Computed values

Compound & Symmetry & Theory & Remark & net spin moment [Bohr magnetons per atom] \\
\hline
monoclinic Na$_{3}$NCl$_{6}$ & C2/m, no. 12 & r2SCAN & - & 0.0 \\
hexagonal Tl$_{2}$Pt$_{3}$Na & P6$_{3}$/mmc, no. 194 & r2SCAN+rVV10 & - & 0.0 \\
Ru3UC & Pm-3m & PBEsol & - & 0.2 \\
orthorhombic ScCa$_{2}$NaO$_{4}$ & Cmmm, no. 65 & r2SCAN+rVV10 & - & 0.0 \\
YPtAs & P63mc & PBEsol & - & 0.0 \\
Ru4FeZrGe2 & I41/amd & r2SCAN+rVV10 & - & 0.5 \\
Nd2Si2O7 & P21/c & r2SCAN & 4f moments left out & 0.0 \\
cubic Tl$_{2}$RbSbF$_{6}$ & Fm$\bar{3}$m, no. 225 & r2SCAN+rVV10 & - & 0.0 \\
rhombohedral BiPb$_{3}$Cs$_{3}$ & R3c, no. 161 & r2SCAN & - & 0.0 \\
rhombohedral In$_{2}$MgSe$_{2}$S$_{2}$ & R$\bar{3}$m, no. 166 & r2SCAN & - & 0.0 \\
NbNiTe2 & Pmna & r2SCAN & - & 0.0 \\
rhombohedral CNI & R3m, no. 160 & r2SCAN+rVV10 & - & 0.0 \\
cubic Laves phase ytterbium dialuminide & - & r2SCAN & - & 0.0 \\
tetragonal ThOCl & P4/nmm, no. 129 & r2SCAN & the magnetic order is undecided & 0.1 \\
trigonal AgPtLi$_{4}$ & P$\bar{3}$m1, no. 164 & r2SCAN & - & 0.0 \\
tetragonal V$_{2}$GaO$_{4}$ & I4$_{1}$md, no. 109 & r2SCAN+U & - & 0.0 \\
tetragonal IrRhEr$_{2}$ & P4/mmm, no. 123 & r2SCAN & 4f moments left out & 0.0 \\
ThCo2Sn & Fm-3m & r2SCAN & - & 0.5 \\
trigonal Nb$_{7}$C$_{3}$Te$_{8}$ & P$\bar{3}$m1, no. 164 & PBE & - & 0.0 \\
monoclinic ordered Li$_{2}$Hf$_{0.5}$Ti$_{0.5}$N$_{2}$ & P2/m, no. 10 & r2SCAN & - & 0.0 \\
rhombohedral Co$_{3}$YNa$_{2}$O$_{8}$ & R$\bar{3}$m, no. 166 & r2SCAN & the magnetic order is undecided & 0.1 \\
LiGaSi2O6 & Pma2 & r2SCAN & - & 0.0 \\
NbI2Br2 & C2/m & r2SCAN+rVV10 & - & 0.0 \\
tetragonal Sc$_{2}$CsF$_{7}$ & I4/mcm, no. 140 & r2SCAN & - & 0.0 \\